DFT results

Crystal; Symmetry; Case; Theory; Remark; Result
delafossite CuRhO2; -; holes in the valence band; HSE06+SOC; -; "Seebeck coefficient at 300 K (doping 1e+18 per cm³) 745 μV/K; Seebeck coefficient at 300 K (doping 1e+19 per cm³) 547 μV/K; Seebeck coefficient at 300 K (doping 1e+20 per cm³) 349 μV/K; Seebeck coefficient at 300 K (doping 1e+21 per cm³) 156 μV/K"
non-crystalline 65.7Ga2O3·19.4Al2O3·14.8ZnO; -; -; r2SCAN+rVV10; a learned potential made the glass; "density 4.844 g/cm³; Young's modulus 122.077 GPa; mean coordination of the cations 4.568; mean bond length 1.880 Å; formation energy -2.230 eV/atom"
CsZnPO4; P21/c; -; r2SCAN meta-GGA; -; distance to the next valence band 0.00 eV
WCoP2; P63/mmc; -; r2SCAN meta-GGA; -; "mean linear thermal expansion (1000 K) 7.7 ppm/K; mean linear thermal expansion (1300 K) 7.8 ppm/K"